DFT results

η-AuSn4 (Ccce), dilute Fe solute by DFT (r2SCAN) (remark: it replaces Au; with a chemical potential of -0.29 eV for the replaced atom) → dissolution energy from the elemental solute 0.50 eV
Ba3ThSe5S2 (Imm2), H(i) center, optimal growth conditions for forming the defect by r2SCAN+rVV10 with HSE06 band edges (remark: further charges may be stable) → defect formation energy at mid-gap 0.76 eV
CaAg (Cmcm) by DFT (PBEsol) → DOS within ~0.2 eV of EF 0.581 states/eV per atom, average band velocity magnitude at EF 5.595 10⁵ m/s
SrRh(BO3)2 (R-3) by DFT (r2SCAN) → main component Vzz of the EFG tensor at Sr -7.53 ×10²¹ V/m², Sr-site field-gradient asymmetry parameter 0.00, absolute value of eQV_zz/h at the strontium nucleus 55.5 MHz, max. NQR freq. (Sr) 9.25 MHz, main component Vzz of the EFG tensor at Rh 13.8 ×10²¹ V/m², Rh-site field-gradient asymmetry parameter 0.00